Calculated properties

formula & symmetry & case & functional & result \\
\hline
MgAg$_2$Al$_2$ & C2/m & (001)-plane biaxial strain: +3.6% & PET-MAD-S 1.6 (machine-learned potential) & min. optical phonon freq. at Γ (imag. as negative) 66.63 cm^-1 \\
HfWCSi & R3m & - & SevenNet-l3i5 (machine-learned potential) & min. optical phonon freq. at Γ (imag. as negative) 104.2 cm^-1 \\
MgZnTe$_2$ & Pmc2$_1$ & (100)-plane biaxial strain: -1.2% & r2SCAN & min. optical phonon freq. at Γ (imag. as negative) 39.01 cm^-1; ⟨ε$_∞$⟩ 6.174; directionally averaged long-wavelength refractive index 2.485 \\
Ir4Ni & R-3m & -2% biaxial strain in the (0001) plane & PBEsol & min. optical phonon freq. at Γ (imag. as negative) 68.81 cm^-1 \\